Computed values

Li2BaSnSe4 (No. 121) was studied in r²SCAN+rVV10, where its formation energy per atom equals -1.4 eV per atom.
rhombohedral trifluorosilane (R3m, no. 160) was studied in optB86b-vdW, where its net magnetic moment μ equals 0.0 Bohr magnetons per atom.
Within r²SCAN, of the electrons alone, at long wavelengths, rhombohedral NaSbSe$_{2}$ (R-3m, no. 166) is found to have a n of 3.261 and a birefringence δ of 1.100.
Within r2SCAN, cubic Sc$_{3}$AlN (Pm-3m, no. 221) is found to have an ω$_{p}$,mid/ω$_{p}$,max (principal values) of 1.